Simulation summary

Task: estimate the r²SCAN with HSE06 band edges result for Sc on La's site in orthorhombic LaScO3 (Pnma).
Answer: ZPL of the conduction-band-to-defect transition (initial charge state +1) 5.18 eV, Franck–Condon relaxation energy on electron trapping by the +1 charge state 1.24 eV, average vibrational quantum for electron capture by a centre of charge +1 47 meV, lower bound on the HR factor for electron capture at charge +1 26.7, classical NMP barrier (e⁻ capture, initial charge state +1) 3.11 eV and peak emission energy E_em for electron capture at charge +1 (if radiative) 3.93 eV

Task: estimate the r²SCAN with HSE06 band edges result for a Mg-on-Sr antisite in trigonal SrMg2S3 (P-3m1).
Answer: ZPL of the conduction-band-to-defect transition (initial charge state +1) 3.22 eV, Franck–Condon relaxation energy on electron trapping by the +1 charge state 1.10 eV, average vibrational quantum for electron capture by a centre of charge +1 30 meV, lower bound on the HR factor for electron capture at charge +1 36.8, classical NMP barrier (e⁻ capture, initial charge state +1) 1.02 eV and peak emission energy E_em for electron capture at charge +1 (if radiative) 2.12 eV

Q: What does r²SCAN with HSE06 band edges give for a Si-on-Mg antisite in orthorhombic magnesium orthosilicate (Cmc21) (4a (0, 0.36, 0.17)) (remark: further charges may be stable)?
A: The no-phonon line energy for hole trapping by the defect in charge state 0 is 4.87 eV, the reorganization energy for hole capture by the q = 0 defect is 2.11 eV, the average phonon energy for hole capture in charge state 0 is 66 meV, the Huang–Rhys factor (lower bound) for hole capture in the 0 charge state is 32.1 and the peak emission energy E_em for hole capture at charge 0 (if radiative) is 2.76 eV.

Q: What does r²SCAN with HSE06 band edges give for a Ca vacancy in trigonal BaCa2MgSi2O8 (P-3)?
A: The ZPL of the conduction-band-to-defect transition (initial charge state -1) is 4.93 eV, the Franck–Condon relaxation energy on electron trapping by the -1 charge state is 1.58 eV, the average vibrational quantum for electron capture by a centre of charge -1 is 68 meV, the classical NMP barrier (e⁻ capture, initial charge state -1) is 1.78 eV, the peak emission energy E_em for electron capture at charge -1 (if radiative) is 3.35 eV and the emission bandwidth at 300 K for electron capture by a center of charge -1 is 0.83 eV.

Task: estimate the r²SCAN with HSE06 band edges result for S at the F position in tetragonal BaSr2F6 (I4/mmm) (4d site at (0, 0.5, 0.25)) (remark: further charges may be stable).
Answer: no-phonon line energy for hole trapping by the defect in charge state -1 4.82 eV, reorganization energy for hole capture by the q = -1 defect 1.35 eV, average phonon energy for hole capture in charge state -1 36 meV, Huang–Rhys factor (lower bound) for hole capture in the -1 charge state 37.2 and peak emission energy E_em for hole capture at charge -1 (if radiative) 3.48 eV

Task: estimate the r²SCAN with HSE06 band edges result for a Mg-on-Ge antisite in orthorhombic magnesium metagermanate (Pbca) (8c site (0.19, 0.03, 0.84)).
Answer: no-phonon line energy for hole trapping by the defect in charge state -2 2.84 eV

Q: What does r²SCAN with HSE06 band edges give for Zn at the Ga position in monoclinic gallium(III) sulfide (4a (0.16, 0.4, 0.49)) (remark: further charges may be stable)?
A: The ZPL of the conduction-band-to-defect transition (initial charge state 0) is 2.09 eV, the Franck–Condon relaxation energy on electron trapping by the 0 charge state is 0.43 eV, the average vibrational quantum for electron capture by a centre of charge 0 is 30 meV, the lower bound on the HR factor for electron capture at charge 0 is 14.1, the classical NMP barrier (e⁻ capture, initial charge state 0) is 1.60 eV and the peak emission energy E_em for electron capture at charge 0 (if radiative) is 1.66 eV.

Q: What does r²SCAN with HSE06 band edges give for P at the Si position in orthorhombic Cu2CdSiTe2S2 (Fmm2)?
A: The no-phonon line energy for hole trapping by the defect in charge state 0 is 0.76 eV, the reorganization energy for hole capture by the q = 0 defect is 0.36 eV, the average phonon energy for hole capture in charge state 0 is 20 meV, the Huang–Rhys factor (lower bound) for hole capture in the 0 charge state is 17.7, the classical hole capture barrier (q = 0) is 0.11 eV and the peak emission energy E_em for hole capture at charge 0 (if radiative) is 0.40 eV.

Q: What does r²SCAN with HSE06 band edges give for a Na vacancy in tetragonal Na2UF8 (I4/mmm)?
A: The ZPL of the conduction-band-to-defect transition (initial charge state 0) is 3.25 eV.

Task: estimate the r²SCAN with HSE06 band edges result for Co at the Zn position in rhombohedral Sr3ZnPtO6 (R-3c).
Answer: ZPL of the conduction-band-to-defect transition (initial charge state +1) 3.42 eV, Franck–Condon relaxation energy on electron trapping by the +1 charge state 0.70 eV, average vibrational quantum for electron capture by a centre of charge +1 53 meV, lower bound on the HR factor for electron capture at charge +1 13.1 and peak emission energy E_em for electron capture at charge +1 (if radiative) 2.73 eV

Q: What does HSE06 give for Fe at the Sr position in beta-strontium orthosilicate (P21/c) (4e site (0.31, 0.16, 0.08))?
A: The no-phonon line energy for hole trapping by the defect in charge state -1 is 4.45 eV, the reorganization energy for hole capture by the q = -1 defect is 1.39 eV, the average phonon energy for hole capture in charge state -1 is 56 meV, the classical hole capture barrier (q = -1) is 1.69 eV, the peak emission energy E_em for hole capture at charge -1 (if radiative) is 3.06 eV and the emission bandwidth at 300 K for hole capture by a center of charge -1 is 0.74 eV.

Q: What does r²SCAN with HSE06 band edges give for interstitial Na in orthorhombic Na2PdO2 (Immm) (remark: further charges may be stable)?
A: The no-phonon line energy for hole trapping by the defect in charge state 0 is 2.14 eV, the reorganization energy for hole capture by the q = 0 defect is 0.89 eV, the average phonon energy for hole capture in charge state 0 is 55 meV, the Huang–Rhys factor (lower bound) for hole capture in the 0 charge state is 16.2, the classical hole capture barrier (q = 0) is 0.44 eV and the peak emission energy E_em for hole capture at charge 0 (if radiative) is 1.25 eV.